| crystal | space group | system | method | result |
|---|---|---|---|---|
| MgPtTe | F-43m | - | r²SCAN | states at the Fermi level per eV per atom of its element (Pt 5d) 0.068; states at the Fermi level per eV per atom of its element (Te 5s) 0.031; states at the Fermi level per eV per atom of its element (Te 5p) 0.15 |
| DyHg2 | No. 191 | - | r²SCAN | bulk modulus 75 GPa |
| RbNiU2S4 | Cmcm | - | r²SCAN | formation energy -1.59 eV per atom |
| La3Si6N11 | P4bm | (111) surface, ending in La over 2 N, from the bulk band edges | HSE06 | surface electron affinity -0.17 eV |